DFT results

Task: estimate the r2SCAN result for Nb2Mn3Sn (space group R-3m).
Answer: lowest optical phonon at the zone centre (negative if imaginary) 57.39 cm⁻¹

Task: estimate the PBEsol result for RhSbS (space group Pmn21, #31).
Answer: lowest optical phonon at the zone centre (negative if imaginary) 102.9 cm⁻¹

Q: What does Stillinger-Weber (force field) give for ordered Zn0.2Cd0.8S0.4Se0.6 (space group R3m, #160) (under biaxial strain of -2% in the (0001) plane)?
A: The lowest optical phonon at the zone centre (negative if imaginary) is 43.95 cm⁻¹.

Task: estimate the LDA result for Al2NP (space group P3m1).
Answer: lowest optical phonon at the zone centre (negative if imaginary) 75.28 cm⁻¹

Task: estimate the r2SCAN result for Na2GeBr2Cl2 (space group Cmmm, #65) (uniaxially strained by +3% along [010], zero transverse strain).
Answer: lowest optical phonon at the zone centre (negative if imaginary) -39.82 cm⁻¹, mean electronic relative permittivity 3.401 and long-wavelength refractive index (mean over directions) 1.844

Task: estimate the r2SCAN result for ordered In0.25Al0.75N (space group Pmm2, #25).
Answer: lowest optical phonon at the zone centre (negative if imaginary) 144.2 cm⁻¹, mean lattice thermal conductivity at 300 K 84.59 W/(m K) and mean lattice thermal conductivity at 300 K with a single isotope of each element 84.94 W/(m K)

Q: What does rev-vdW-DF2 give for PbSTe (space group P63mc) (on the lattice of SnSTe)?
A: The lowest optical phonon at the zone centre (negative if imaginary) is -37.84 cm⁻¹.

Task: estimate the PBEsol result for CsNa2CuO2 (space group I4/mmm, #139).
Answer: lowest optical phonon at the zone centre (negative if imaginary) 39.95 cm⁻¹, mean electronic relative permittivity 3.976, long-wavelength refractive index (mean over directions) 1.994 and birefringence (extraordinary less ordinary index) 0.016

Task: estimate the HSE06 result for Cr3Si-type Mo3Sn (under biaxial strain of -1% in the (001) plane).
Answer: lowest optical phonon at the zone centre (negative if imaginary) 107.3 cm⁻¹

Task: estimate the SevenNet-l3i5 (machine-learned potential) result for TiCoCu (space group Cmcm).
Answer: lowest optical phonon at the zone centre (negative if imaginary) 76.32 cm⁻¹

Q: What does MACE-MPA-0 (machine-learned potential) give for CuAlSnS4 (space group I-4, #82)?
A: The lowest optical phonon at the zone centre (negative if imaginary) is 82.14 cm⁻¹.

Task: estimate the PBEsol result for SrAg2SnGe (space group Imm2).
Answer: lowest optical phonon at the zone centre (negative if imaginary) 62.88 cm⁻¹

Q: What does rVV10 give for MnF2Cl2 (space group P2/c, #13) (at 4.5 GPa)?
A: The lowest optical phonon at the zone centre (negative if imaginary) is 88.59 cm⁻¹.

Task: estimate the LDA result for Tl2HgSiSe4 (space group I-42m, #121).
Answer: lowest optical phonon at the zone centre (negative if imaginary) 22.96 cm⁻¹

Task: estimate the WC result for ordered Cs0.5Rb0.5HCl2 (space group I422, #97).
Answer: lowest optical phonon at the zone centre (negative if imaginary) 39.10 cm⁻¹

Q: What does HSE06 give for MgSn2WO6 (space group R3) (remark: doubtful)?
A: The lowest optical phonon at the zone centre (negative if imaginary) is 40.04 cm⁻¹.